HSE06 + SOC gives holes in AgRhSe2 (space group R-3m) a Seebeck coefficient at 600 K (doping 1e+18 per cm³) of 556 μV/K, a Seebeck coefficient at 600 K (doping 1e+19 per cm³) of 407 μV/K, a Seebeck coefficient at 600 K (doping 1e+20 per cm³) of 221 μV/K and a Seebeck coefficient at 600 K (doping 1e+21 per cm³) of 88 μV/K.

r2SCAN gives Cu1 La3 Zn3 (space group Imm2) a colour CIELAB (L*) of 85, a colour CIELAB (a*) of -1, a colour CIELAB (b*) of 7 and a colour CIELAB (C*) of 7.